Formula	Symmetry	Method	Remark	Result
RuF₂Cl₂	Cmmm	r2SCAN+rVV10	not the ground state	volume of the unit cell (10 atoms) 173.7 Å³
CsNdO₂	R-3m	SevenNet-l3i5 (machine-learned potential)	-	volume of the unit cell (hexagonal axes, Z = 3) 248.6 Å³; volume per atom 20.72 Å³
Ga₃NO₃	R-3m	PET-OMAD-S (machine-learned potential)	-	volume of the unit cell (hexagonal axes) 433.0 Å³; number of formula units Z 6
YSeF	C2/m	SevenNet-0+D3(BJ) (machine-learned potential)	-	volume of the unit cell 251.8 Å³; number of atoms in the cell 12; volume per atom 20.98 Å³
Sr2ZrO2Se2	I4/mmm	LDA	-	volume of the unit cell 270.4 Å³; number of atoms in the cell 14
KLaO₂	R-3m	WC	-	volume of the unit cell (hexagonal axes, 12 atoms) 219.3 Å³; volume per atom 18.28 Å³
VGaO₃	P6₃/mmc	r2SCAN	-	volume of the unit cell (Z = 2) 103.5 Å³; volume per atom 10.35 Å³
Cd₂Hg₂S₃Se	Pmm2	LDA	-	volume of the unit cell 201.9 Å³; number of formula units Z 1; volume per atom 25.24 Å³
Hf₂MnO₃	P-62c	r2SCAN+rVV10	-	volume of the unit cell 143.7 Å³; number of formula units Z 2
HgGaN₃O₆	R3	PBEsol	-	volume of the unit cell (hexagonal axes) 488.0 Å³; number of formula units Z 3
Pt₂NiAg	P4/mmm	MACE-MPA-0 (machine-learned potential)	-	volume of the unit cell 59.78 Å³; number of formula units Z 1
In₃AlN₂SbP	Cm	PBEsol	-	volume of the unit cell 327.8 Å³; number of atoms in the cell 16
Na₃LiI₄	P-43m	MS2	-	volume of the unit cell 328.7 Å³; number of formula units Z 1; volume per atom 41.09 Å³
PdCdIn₄	P4/mmm	PBEsol	-	volume of the unit cell (6 atoms) 142.8 Å³
VNi₄Si₃	P4/mmm	PET-OMat-S (machine-learned potential)	-	volume of the unit cell (Z = 1) 91.32 Å³; volume per atom 11.41 Å³
wolframite-type FeVO₄	-	r2SCAN	-	volume of the unit cell (12 atoms) 118.5 Å³